formula	symmetry	functional	result
TiNbAl6	P4/mmm	PET-MAD-S 1.6 (machine-learned potential)	unit-cell volume (Z = 1) 125.6 Å³
GaAlAs<sub>2</sub>	Cm, no. 8	SevenNet-l3i5+D3(BJ) (machine-learned potential)	unit-cell volume 183.2 Å³; number of formula units Z 2
NiIn2	Fm-3m	DFT-LDA	unit-cell volume (Z = 4) 221.3 Å³
YHfSb	P4/nmm, no. 129	optB88-vdW	unit-cell volume (6 atoms) 150.0 Å³; volume per atom 24.99 Å³
Pb<sub>2</sub>SSe	R-3m, no. 166	GGA-PBE	unit-cell volume (hexagonal axes) 341.0 Å³; number of formula units Z 3
ordered Cd<sub>0.5</sub>Zn<sub>0.5</sub>Se	Pmc2<sub>1</sub>, no. 26	PET-OMat-S+D3(BJ) (machine-learned potential)	unit-cell volume 204.4 Å³; number of atoms in the cell 8; volume per atom 25.54 Å³
NbAu	P4/nmm, no. 129	r2SCAN meta-GGA	unit-cell volume (Z = 2) 70.73 Å³
Ti<sub>2</sub>PtNiSi<sub>4</sub>	Pm, no. 6	SevenNet-l3i5 (machine-learned potential)	unit-cell volume (8 atoms) 120.6 Å³; volume per atom 15.07 Å³
Mg<sub>4</sub>Cd<sub>2</sub>P<sub>2</sub>ICl<sub>5</sub>	I4/mmm, no. 139	GGA-PBE	unit-cell volume (28 atoms) 645.3 Å³
Sc2Zn	I4/mmm	GGA-PBEsol	unit-cell volume 120.7 Å³; number of formula units Z 2
Sc3InN4	I4/mmm	r2SCAN meta-GGA	unit-cell volume 187.3 Å³; number of formula units Z 2
LaThPbSb	Pmm2, no. 25	GGA-PBEsol	unit-cell volume (Z = 4) 528.2 Å³
CrThN<sub>2</sub>	P4/mmm, no. 123	r2SCAN meta-GGA	unit-cell volume (4 atoms) 52.64 Å³
TiNi<sub>8</sub>	I4/mmm, no. 139	r2SCAN meta-GGA	unit-cell volume (Z = 2) 196.4 Å³
zirconium monogermanide	Cmcm, no. 63	r2SCAN meta-GGA	unit-cell volume (8 atoms) 150.1 Å³; volume per atom 18.77 Å³
calcite-type scandium borate	-	DFT-LDA	unit-cell volume (hexagonal axes, 30 atoms) 289.5 Å³; volume per atom 9.650 Å³